1. beta-B$_{2}$O$_{3}$, lithium interstitial defect, growth conditions giving the lowest defect formation energy: r2SCAN with HSE06 band edges (remark: further charges may be stable) formation energy E$_{f}$ of the defect with charge +1 for a Fermi level at the top of the valence band -3.26 eV
2. AgHg$_{2}$AlS$_{4}$ (silver mercury aluminum sulfide) (I$\bar{4}$2m), hydrogen interstitial defect, growth conditions giving the lowest defect formation energy: r2SCAN with HSE06 band edges formation energy E$_{f}$ of the defect with charge +1 for a Fermi level at the top of the valence band -0.10 eV, formation energy E$_{f}$ of the defect with charge 0 for a Fermi level at the top of the valence band 1.46 eV
3. BaZnAsF (P4/nmm), Al on Zn's site, in the growth that favours it most: r2SCAN with HSE06 band edges (remark: further charges may be stable) formation energy E$_{f}$ of the defect with charge +1 for a Fermi level at the top of the valence band -0.78 eV, formation energy E$_{f}$ of the defect with charge 0 for a Fermi level at the top of the valence band 0.22 eV
4. orthorhombic perovskite CoO$_{3}$Y, hydrogen interstitial defect, chemical potential limit: equilibrium with host decomposition phases: r2SCAN with HSE06 band edges (remark: further charges may be stable) formation energy E$_{f}$ of the defect with charge +1 for a Fermi level at the top of the valence band -0.62 eV